Pd4CuSi3 (P4/mmm) was studied in r2SCAN meta-GGA, where its density equals 8.687 g/cm³, its mean distance to the nearest neighbour equals 2.550 Å, its lattice constant a equals 3.040 Å, its lattice constant c equals 11.86 Å and its mean distance from the Si site to its first shell of neighbours equals 2.736 Å. Within r2SCAN meta-GGA, Sc2CoZn (Cmcm) is found to have a quadrupole coupling size (Co) of 11.9 MHz, a highest NQR line (Co) of 2.37 MHz, a field gradient Vzz (Zn) of 0.83 ×10²¹ V/m², a field gradient's asymmetry (Zn) of 0.26, a quadrupole coupling size (Zn) of 2.45 MHz and a highest NQR line (Zn) of 0.725 MHz. amorphous hafnium aluminum oxynitride (Al/(Hf+Al) = 0.33, N/(N+O) = 0.14) was studied in r²SCAN+rVV10 (remark: a learned potential made the glass), where its density equals 7.95 g/cm³. A sheet of VMn3Te8 was studied in optB88-vdW, where its density of states within about 0.4 eV of the Fermi level equals 0.568 states/eV per atom, its spin polarisation near the Fermi level equals 32.06 % and its largest spin moment on one atom equals 3.141 μB. RaNiBr6 (R-3m) was studied in r2SCAN meta-GGA, where its density equals 5.292 g/cm³, its mean distance to the nearest neighbour equals 2.536 Å, its lattice constant a equals 9.989 Å, its lattice constant c equals 8.324 Å and its mean distance from the Ni site to its 6 nearest neighbours equals 2.412 Å. Within r2SCAN meta-GGA, BZBP (Ba3ZnB5O10(PO4)) (Pmn21) (remark: signs depend on the cell's orientation) is found to have an ions' part of the Pockels coefficient (r51) of -1.01 pm/V, an ions' part of the Pockels coefficient (r13) of -0.15 pm/V, an ions' part of the Pockels coefficient (r42) of 0.34 pm/V, an ions' part of the Pockels coefficient (r33) of -0.01 pm/V and an ions' part of the Pockels coefficient (r23) of -0.08 pm/V. Rb2NbI4Br2 (C2/m) was studied in r²SCAN+rVV10, where its magnetic moment equals 0.00 μB/atom. Ra2CuScO4 (P4/mmm) was studied in HSE06 hybrid DFT, where its calculated least direct gap equals 3.76 eV, its calculated band gap with spin-orbit coupling equals 3.53 eV and its calculated least direct gap with spin-orbit coupling equals 3.75 eV. Within r2SCAN meta-GGA, CaTi2SnO6(010) surface (Amm2) is found to have a surface energy of 0.99 J/m2. Sc5Si2Te (I4/mcm) was studied in r²SCAN+rVV10, where its largest atomic moment equals 0.45 μB, its magnetisation equals 0.22 T, its size of the spin polarisation at Fermi level equals 42 % and its lead of parallel spins over the best other order equals 28 meV per magnetic atom. Within r2SCAN meta-GGA, LiCrS2 (P-3m1) (at 300 K) is found to have a frequency below which heat is carried (50%) of 131 cm-1 and a frequency below which heat is carried (90%) of 206 cm-1. Within PET-MAD-S 1.6 (machine-learned potential), Ta2Al3Pb (Fmmm) is found to have a volume of 22.0 Å³/atom. Within DFT (PBEsol), CsGaAsH (P3m1) is found to have a lowest optical phonon at the zone centre (negative if imaginary) of 66.79 cm⁻¹. Within r²SCAN + SOC, p-type carriers in rock-salt rubidium iodide is found to have a highest power factor over relaxation time (300 K) of 9.7 ×10¹⁰ W/(m K² s), a highest power factor over relaxation time (600 K) of 25 ×10¹⁰ W/(m K² s) and a highest power factor over relaxation time (900 K) of 32 ×10¹⁰ W/(m K² s). Within r²SCAN+rVV10, the ScAuSn(110)/Sb2S3(100) interface is found to have a work of separation of 1.21 J/m², a shortest distance across of 2.46 Å and an interface dipole of -0.63 eV. Rb2BaPb2UO9 (P-3c1) (temperature: 900, bands: hse06, carriers: electrons, doping: 19) was studied in AMSET without the carriers' screening of phonons (r²SCAN's bands fitted to HSE06's, with spin-orbit coupling), where its Seebeck coefficient with 10¹⁹ electrons per cm³ at 900 K by AMSET equals -379 μV/K, its peak power factor with electrons at 900 K by AMSET equals 5.0 μW/(cm K²), its peak power factor with electrons at 900 K by AMSET along the best axis equals 7.9 μW/(cm K²), its ratio of the best axis's peak power factor with electrons at 900 K by AMSET to the worst axis's at that doping equals 267.1 and its peak figure of merit with electrons at 900 K for an assumed lattice equals 0.25.